* HfRhSn [P-62m], (30-32) surface: DFT-r2SCAN γ_surf 1.46 J/m²
* Nb3N [Cmcm]: DFT-r2SCAN mass density 8.11 g/cm³, decomposition energy (negative if stable) 365 meV/atom, cohesive energy 6.45 eV per atom, DOS at the Fermi level 0.47 per eV per atom
* BaCeAs2 [Fd-3m], temperature: 600, bands: hse06, carriers: holes, doping: 19: AMSET without the carriers' screening of phonons (r2SCAN's bands fitted to HSE06's, with spin-orbit coupling) Seebeck coefficient calculated with AMSET at 600 K and a hole concentration of 10¹⁹ cm⁻³ 522 μV K⁻¹, AMSET power factor S²σ at optimal hole doping at 600 K 26.2 μW/(cm K²), peak thermoelectric power factor (PF) for holes along the most favorable axis calculated with AMSET at 600 K 26.2 μW/(cm K²), AMSET peak σS² along the most favorable axis divided by σS² along the least favorable axis at equal p-type doping and 600 K 1.0, dimensionless figure of merit at 600 K, optimized over hole concentration, for an assumed phonon thermal conductivity 0.89
* AlY on amorphous ZrO2: DFT-r2SCAN (remark: a learned potential made the glass; this method failed a lab check: effective work function on HfO₂) Φ_m,eff 3.57 eV
* SbTe5 [P2/m], +1% biaxial strain in the (001) plane: DFT-r2SCAN atomic volume 33.6 A^3/atom
* Zr2Ti2BiSb [I4mm]: DFT-r2SCAN fractional change in magnetic moment per fractional change in volume 3.77, bulk modulus 111 GPa
* YAG (Y3Al5O12) [Ia-3d], Mo on Al's site, site 16a at 0 0 0: r2SCAN with HSE06 band edges (remark: further charges may be stable) no. of unpaired electrons for defect charge +3 0.00, no. of unpaired electrons for defect charge +2 1, no. of unpaired electrons for defect charge +1 2, no. of unpaired electrons for defect charge 0 3
* Co2PdSe4 [P1], P1 order: DFT (LDA) (remark: doubtful: it includes the strain energy of another functional's geometry) ΔE_f -0.22 eV per atom
* tetragonal AlGaAs2 (001) [zincblende (100)]/monoclinic Al2O3 (100) heterointerface: r2SCAN+rVV10 with HSE06 band edges valence band offset E_v(AlGaAs2) − E_v(Al2O3) 3.56 eV, conduction band offset E_c(AlGaAs2) − E_c(Al2O3) -1.33 eV
* La2Ni2Sn [C2/c]: DFT-r2SCAN ⟨ε_2^inter⟩ (800–2500 nm) 41
* KGd(CO3)F2 [Fddd]: DFT-r2SCAN E_hull 0.0 meV/atom, cohesive energy 5.78 eV per atom, mass density 4.59 g/cm³
* ZrMn6AlSn5 [P-6m2]: DFT-r2SCAN minimum site-exchange energy of two unlike atoms 0.06 eV
* NiSn(PO4)2 [P21/m], at 600 K: r2SCAN+U third-order force as a percentage of the second-order force for classical thermal displacements 17, 4ph percentage of the scattering rate of heat-carrying modes 11, wave-like tunneling share of κ_L in percent 11
* HfS2 (hafnium disulfide) [R-3m]: r2SCAN+rVV10 S11 + S12 at 0 K 5.87 1/TPa, S13 at 0 K -1.66 1/TPa, S33 at 0 K 32.1 1/TPa
* Pb5ZrTi4O15 [Cmm2], Ti on Zr's site, in the growth that favours it most: r2SCAN with HSE06 band edges (remark: further charges may be stable) defect formation energy with E_F halfway between the VBM and CBM 0.02 eV
* C9H7N7 [Pc]: r2SCAN+rVV10 shifted to the HSE06 gap refractive index in the long-wavelength limit 1.87, ε_inf 3.49, real part of the complex refractive index at 589 nm 1.93, birefringence Δn at long wavelengths 0.452, birefringence value (Δn) at λ = 589 nm 0.515, constringence 18